Computed values

In experiments on GdVO4 (I41/amd), the density is 5.47 g/cm³ (single crystal). GdVO4 in P4/nbm was studied in r2SCAN, where its hull distance equals 75 meV per atom, its cohesive energy equals 6.52 eV/atom and its density ρ equals 6.24 g cm⁻³.
Within r²SCAN+U+rVV10, Cs2MoCl4F2 in C2/m is found to have a hull distance of 14 meV per atom and a density ρ of 3.57 g cm⁻³.
Within r²SCAN+rVV10, CePtBi in F-43m is found to have a hull distance of 0.0 meV per atom, a cohesive energy of 5.42 eV/atom, a density ρ of 11.34 g cm⁻³ and a formation energy with SOC of -1.022 eV/atom.
Experimentally, Li2WO3(TeO3) (P21/c) has a density of 5.729 g/cm³ (calculated from unit cell). Li2WO3(TeO3) in P2_1/c was studied in r2SCAN, where its hull distance equals 0.0 meV per atom, its cohesive energy equals 5.06 eV/atom, its density ρ equals 5.73 g cm⁻³ and its formation energy with SOC equals -2.002 eV/atom.
SrYAgTe2S in Cmcm was studied in r²SCAN+rVV10, where its hull distance equals 55 meV per atom, its cohesive energy equals 4.49 eV/atom, its density ρ equals 5.75 g cm⁻³ and its formation energy with SOC equals -1.560 eV/atom.
Tl3CeBr7 in Cm was studied in r²SCAN+rVV10, where its hull distance equals 62 meV per atom, its cohesive energy equals 3.28 eV/atom, its density ρ equals 5.71 g cm⁻³ and its formation energy with SOC equals -1.254 eV/atom.
Experiment gives ZrO2 (P42/nmc) a density of 6.1 g/cm³ (tetragonal, high-temperature form). Experiment gives ZrO2 (phase not stated) a cohesive energy of 7.573 eV per atom (heats of formation). ZrO2 in P42/nmc was studied in r2SCAN, where its hull distance equals 27 meV per atom, its cohesive energy equals 7.51 eV/atom and its density ρ equals 6.03 g cm⁻³.
CuTeF6 in C2/c was studied in r2SCAN, where its hull distance equals 123 meV per atom, its cohesive energy equals 3.39 eV/atom, its density ρ equals 4.53 g cm⁻³ and its formation energy with SOC equals -1.948 eV/atom.
Within r2SCAN, K2PdH2F8 in P2_1/c is found to have a hull distance of 0.0 meV per atom, a cohesive energy of 3.48 eV/atom and a density ρ of 3.11 g cm⁻³.
Experimentally, P (phase not stated) has a density of 1.82 g/cm³ (300 K). Experimentally, P (white, I-43m) has a cohesive energy of 75.18 kcal/mol (atomisation enthalpy at 298 K). Within r²SCAN+rVV10, phosphorus (P) in P-3m1 is found to have a hull distance of 53 meV per atom, a cohesive energy of 3.50 eV/atom and a density ρ of 2.38 g cm⁻³.
Ca7H12At2 in P-6 was studied in r2SCAN, where its hull distance equals 69 meV per atom, its density ρ equals 3.73 g cm⁻³ and its formation energy with SOC equals -0.717 eV/atom.
Rb2TcI2Br4 in C2/m was studied in r²SCAN+rVV10, where its hull distance equals 9 meV per atom, its cohesive energy equals 3.08 eV/atom, its density ρ equals 4.52 g cm⁻³ and its formation energy with SOC equals -1.172 eV/atom.
Within r2SCAN, Li2AcAlO4 in I-42m is found to have a hull distance of 26 meV per atom, a cohesive energy of 5.68 eV/atom, a density ρ of 5.78 g cm⁻³ and a formation energy with SOC of -2.970 eV/atom.
Within r²SCAN+rVV10, RbIrH2Cl8 in P-1 is found to have a hull distance of 19 meV per atom, a cohesive energy of 2.88 eV/atom, a density ρ of 3.44 g cm⁻³ and a formation energy with SOC of -0.929 eV/atom.
Zn2ScSbO6 in R3 was studied in r2SCAN, where its hull distance equals 8 meV per atom, its cohesive energy equals 4.84 eV/atom, its density ρ equals 5.89 g cm⁻³ and its formation energy with SOC equals -2.177 eV/atom.
K2NaIrF6 in I4/m was studied in r2SCAN, where its hull distance equals 0.0 meV per atom, its cohesive energy equals 4.05 eV/atom, its density ρ equals 4.62 g cm⁻³ and its formation energy with SOC equals -2.548 eV/atom.